{"compound": "BiBO3", "space_group": "P6_322, No. 182", "method": "r2SCAN+rVV10", "cell volume V [Å³]": 130.1, "number of formula units Z": 2, "volume per atom [Å³]": 13.01}
{"compound": "In3CuLa", "space_group": "Fmm2, No. 42", "method": "BEEF-vdW", "cell volume V (20 atoms) [Å³]": 501.7, "volume per atom [Å³]": 25.08}
{"compound": "Hf3ScP2S4", "space_group": "R-3m, No. 166", "method": "r2SCAN+rVV10", "cell volume V (hexagonal axes, Z = 6) [Å³]": 1238}
{"compound": "Mn2SiO4", "space_group": "Pnma, No. 62", "method": "r2SCAN+U+rVV10", "cell volume V [Å³]": 322.3, "number of formula units Z": 4}
{"compound": "CsCl-type LiAg", "space_group": "Pm-3m", "method": "GGA-PBEsol", "cell volume V (Z = 1) [Å³]": 30.44}
{"compound": "Cu3Ni5", "space_group": "Cmmm, No. 65", "method": "r²SCAN", "cell volume V [Å³]": 173.0, "number of atoms in the cell": 16}
{"compound": "TiSi4C5", "space_group": "R3m, No. 160", "method": "PET-MAD-S 1.6 (machine-learned potential)", "cell volume V (hexagonal axes) [Å³]": 326.4, "number of formula units Z": 3}
{"compound": "InI", "space_group": "P6_3/mmc, No. 194", "method": "GGA-PBE", "cell volume V (4 atoms) [Å³]": 171.0, "volume per atom [Å³]": 42.74}
{"compound": "27R-SiC", "space_group": "R3m, No. 160", "method": "AM05", "cell volume V (hexagonal axes) [Å³]": 557.6, "number of atoms in the cell": 54, "volume per atom [Å³]": 10.33}
{"compound": "TaTiO3N", "space_group": "P2_1, No. 4", "method": "r2SCANh", "cell volume V (12 atoms) [Å³]": 130.3}
{"compound": "AlLi2KF6", "space_group": "R-3, No. 148", "method": "r²SCAN", "cell volume V (hexagonal axes) [Å³]": 390.6, "number of atoms in the cell": 30, "volume per atom [Å³]": 13.02}
{"compound": "C10H16N4O9Pb", "space_group": "P-1, No. 2", "method": "r2SCAN+rVV10", "cell volume V [Å³]": 744.8, "number of atoms in the cell": 80}